Computed values

CoNi₂Si₃ (Cmmm), (111) surface plane
functional: r²SCAN
surface energy: 1.92 J/m²

SrFe2OSe2 (Pmmn)
functional: r²SCAN
elastic tensor component C11: 97.3 GPa
elastic tensor component C12: 34.2 GPa
elastic tensor component C13: 29.3 GPa
elastic tensor component C22: 88.0 GPa
elastic tensor component C23: 33.7 GPa
elastic tensor component C33: 89.1 GPa

CaO₁₃Si₃Y₄ (P6₃)
functional: r²SCAN
electron effective mass: 2.60 mₑ

AlInSe₆Zn₃ (R3)
functional: r2SCAN+rVV10
first-neighbor distance r(Zn–Se): 2.38 Å
first-neighbor distance r(Al–Se): 2.39 Å
first-neighbor distance r(In–Se): 2.59 Å

Si3N4, Al migration by the interstitial mechanism, β-phase, charge +1
functional: RPA+ on HSE06's orbitals
remark: this method missed its lab check
Em along [0 0 1]: 0.43 eV

SiC(110) (F4̄3m)/cubic SrSe(100) interface, fit 2
functional: r2SCAN+rVV10 with HSE06 band edges
VBO (SiC relative to SrSe): 0.500 eV
CBO (SiC relative to SrSe): -0.216 eV

Cu₄Dy₄Rb₂S₉ (C2/m)
functional: r²SCAN
formation energy per atom: -1.66 eV/atom

Ca2PdZn3Ge4 (P-4m2)
functional: r²SCAN
real part ε1 of the complex permittivity for 633 nm light: 0.39
imaginary permittivity ε″ at 633 nm: 14

Al (I4/mmm)
functional: r²SCAN
electric field gradient Vzz at Al: -0.72 ×10²¹ V/m²
asymmetry parameter of the electric field gradient at Al: 0.00
Al quadrupolar coupling constant CQ (absolute value): 2.54 MHz
highest nuclear quadrupole resonance frequency of aluminum: 0.761 MHz

AlLiSeTe (Cc)
functional: r2SCAN+rVV10 shifted to the HSE06 gap
threshold energy for direct absorption of 1 per micrometer: 3.81 eV
calculated absorption onset energy minus bandgap: 0.51 eV
threshold energy for direct absorption of 10 per micrometer: 4.05 eV
α_dir(589 nm): 0.00 per μm
theoretical maximum power conversion efficiency of a 0.5 μm thick solar cell from direct absorption: 0.3 %

Bi₂BrEuO₄ (P4/mmm), (001) surface plane, terminated by a half layer of Br, with Bi beneath
functional: r²SCAN
local magnetic moment of the topmost Eu atoms: 6.00 μB

single-layer GaTe contacted by PdBi₂
functional: r2SCAN+rVV10
ideal work of separation (unrelaxed): 0.282 J/m²
interface distance d: 3.67 Å
contact work function: 3.81 eV
vacuum-level shift ΔE_vac upon sheet adsorption: 0.0737 eV